Computed values

At the r2SCAN meta-GGA level, Cu2ZnSiSe4 (I-42m, tetragonal) shows a phonon frequency ω of the mode with the highest Raman intensity of 211 cm-1, a % of total integrated Raman intensity in the dominant peak of 62, an absolute Raman scattering efficiency of the strongest line of 9600 ×10⁻⁹ per cm per sr, a spectrally integrated Raman efficiency (all bands) of 16000 ×10⁻⁹ per cm per sr and a Tr(ε∞)/3 of 8.41. At the HSE06 hybrid DFT level, Zr2PdBi3 (P-4m2) (on the lattice of Zr2PdSb3) shows a calculated energy gap of 0.00 eV. According to HSE06 + SOC, CuAl2AsSe2 (I-4m2, tetragonal) has a conductivity-to-relaxation-time ratio (undoped, a direction, 900 K) of 0.00010 ×10¹⁸ per Ω m s and a σcc/τ at zero doping and T = 900 K of 4.1e-05 ×10¹⁸ per Ω m s. According to r2SCAN meta-GGA, Sr2TiPd3As4 (P-4m2) has a free-carrier plasma frequency of 3.14 eV, a Fermi velocity vF (rms) of 4.82 ×10⁵ m/s, a ρλ of 31.3 ×10⁻¹⁶ Ω m², a plasma frequency along the direction where it is lowest of 0.29 eV, a largest principal plasma frequency of 3.84 eV and a ρ0λ along the best axis of 21.0 ×10⁻¹⁶ Ω m². At the DFT-LDA level, MgTaRu2 (P4/mmm, tetragonal) shows an average volume per atom of 14.8 A^3/atom. At the r2SCAN+rVV10 level, Cs4Sn3Br10 (I4/mmm, tetragonal) shows a formation energy of -1.43 eV per atom. At the r2SCAN meta-GGA level, YZr2Rh (Immm, orthorhombic) shows a free-carrier plasma frequency of 4.23 eV, a Fermi velocity vF (rms) of 4.59 ×10⁵ m/s, a ρλ of 13.3 ×10⁻¹⁶ Ω m², a plasma frequency along the direction where it is lowest of 3.64 eV, a largest principal plasma frequency of 5.08 eV and a ρ0λ along the best axis of 9.75 ×10⁻¹⁶ Ω m². At the r2SCAN shifted to the HSE06 gap level, K2Nd2IrO7 (R-3c, rhombohedral) shows an ordinary index no at 589 nm (E ⊥ c) of 2.79 and a RI at 589 nm (along c) of 2.69. At the mBEEF level, a neutral Ga-on-In antisite (Ga_In) (site 1 of 2) in In2GaAs3 (P21, monoclinic) (supercell size: 24 atoms) shows a calculated occupied-unoccupied gap of 0.078 eV. According to r2SCAN with HSE06 band edges, the a-Al2O3–crystalline zirconium nitride interface, with 7 interfacial O atoms per nm² (remark: a learned potential made the glass; doubtful) has a ΦBp of 3.406 eV. At the PET-OMat-S (machine-learned potential) level, the WCrFeAl (110) surface (F-43m, cubic) (thickness t = 4.1 Å) shows a surface energy per unit area of 2.28 J m-2. At the r2SCAN+U shifted to the HSE06 gap level, Sr3YCrO6 (R-3c, rhombohedral) shows a long-wavelength index of refraction of 1.93, an ε∞ of 3.74, a n at 589 nm of 1.97, a static electronic birefringence of 0.086, a birefringence value (Δn) at λ = 589 nm of 0.096 and an Abbe number (νd) of 37. According to DFT (PBEsol), MnP-type NiSi (ε_biax = +2% in the (100) plane) (remark: doubtful) has an energy relative to the unstrained structure of 8.447 meV per atom. According to r2SCAN meta-GGA, LiSrLaS3 (Pnma, orthorhombic) has a conduction-band effective mass along b of 0.62 m₀, an electron effective mass along the a axis of 0.99 m₀ and a me*[001] of 1.2 m₀. According to an estimate of Ce³⁺'s light (r2SCAN+U ΔSCF and a learned potential's force constants, scaled to measurement), Na11La3H8O6 (Cmmm, orthorhombic) (site: La1) has an estimated Ce³⁺ 5d→4f emission energy of 2.04 eV. At the r2SCAN meta-GGA level, Sr4Pt2Ag (R-3m, rhombohedral) shows a real part of the relative permittivity at 633 nm of -1.0 and an ε2 at 633 nm of 16. At the BLYP level, La2ZnSi (Fm-3m, cubic) shows a lowest ω_opt(Γ) (< 0 if imaginary) of 114.5 cm-1. According to r2SCAN + SOC, n-type conduction in TiS2 (R-3m, rhombohedral) (remark: The undoped crystal's own electrons and holes change the coefficient by 10 μV/K or more up to 10¹⁹ per cm³ at 300 K, up to 10²⁰ at 600 K and up to 10²⁰ at 900 K, and the second set's often at heavier doping and lower temperature too. Those values, of which some even have their sign reversed, hang on the gap, and on giving electrons and holes the same relaxation time. r2SCAN usually makes a gap too narrow. HSE06 gives these bands a gap of 0.61 eV) has a thermopower at 900 K for a doping level of 1e+18 cm⁻³ of 66 μV K⁻¹, a thermopower at 900 K for a doping level of 1e+19 cm⁻³ of 55 μV K⁻¹, a thermopower at 900 K for a doping level of 1e+20 cm⁻³ of -61 μV K⁻¹ and a thermopower at 900 K for a doping level of 1e+21 cm⁻³ of -169 μV K⁻¹. According to r2SCAN+rVV10, tetragonal HgCdTe2(001) [zincblende (100)] covered by hexagonal niobium nitride (10-12), fit 2 (remark: this method failed a lab check: work of separation) has an interface separation energy of 2.12 J m-2. According to DFT-LDA, Y5Cd (P4/mmm) has an average volume per atom of 27.7 A^3/atom. At the r2SCAN+rVV10 level, VMnNiGa (F-43m, cubic) shows a density of states within about 0.4 eV of the Fermi energy of 0.892 states/eV per atom. According to r2SCAN+rVV10, Mg2BiBr (Cmcm, orthorhombic) has a m*h,a of 0.098 m₀, a hole effective mass along the c axis of 0.89 m₀ and a mh* (∥ b) of 12 m₀. According to r2SCAN+rVV10, Cs5V2S6 (C2/c, monoclinic) has a largest sphere-integrated spin magnetic moment of 1.19 μ_B, an average spin splitting in the highest 1 eV of occupied states of 0.007 eV, an average spin splitting in the lowest 1 eV of unoccupied states of 0.010 eV and an energy of the lowest competing magnetic order relative to the lowest altermagnetic order of -0.3 meV per magnetic atom. At the r2SCAN+rVV10 level, La6IrP2Se3 (C2/m) shows a Bader partial charge averaged over La sites of 1.62 e, a Bader partial charge averaged over Ir sites of -1.89 e, a Bader partial charge averaged over P sites of -1.82 e and a Bader partial charge averaged over Se sites of -1.39 e.